Calculated properties

According to r2SCAN, BaGaAlO4 [C2] (remark: signs depend on the cell's orientation) has an EO coefficient r32 of -2.27 pm/V, an EO coefficient r43 of -1.94 pm/V, an EO coefficient r61 of 1.18 pm/V, an EO coefficient r22 of -1.11 pm/V, an EO coefficient r52 of 0.92 pm/V and an EO coefficient r41 of 0.90 pm/V.

At the r²SCAN+rVV10 level, triclinic Fr2TeSe8 [P-1, triclinic] shows a ΔHf of -0.43 eV/atom.

According to PBEsol, trigonal RbAg2SbS4 [P3_221, trigonal] has a ΔHf of -0.38 eV/atom.

At the r²SCAN+rVV10 level, tetragonal Cs5PtO2Se [P4/mmm, tetragonal] shows a ΔE_hull of 3 meV/atom, an energy of cohesion of 3.23 eV/atom, a ρ of 4.96 g cm⁻³ and a formation energy E_f calculated with spin–orbit coupling (SOC) of -1.182 eV/atom.

At the r2SCAN level, BeCN2 [I-42d] shows a specific heat capacity at 300 K of 1.12 J/(g K).

At the r²SCAN+rVV10 level, Cs2LiCmI6 [Fm-3m] shows an electric field gradient Vzz at Cs of 0.00 ×10²¹ V/m², an electric field gradient Vzz at Li of 0.00 ×10²¹ V/m², a Vzz(Cm) of 0.00 ×10²¹ V/m², an electric field gradient Vzz at I of 13.8 ×10²¹ V/m², an EFG asymmetry parameter η at the I site of 0.00 and an I NQCC (absolute value) of 230 MHz.

At the r2SCAN level, a-Ni50W22B28 (remark: a learned potential made the glass) shows a harmonic lattice specific heat CV at 500 K of 0.320 J/(g K) and a harmonic lattice specific heat CV at 600 K of 0.326 J/(g K).

At the HSE06 level, monoclinic LuP3O9 [Cc, monoclinic] shows a calculated min. direct gap of 7.72 eV.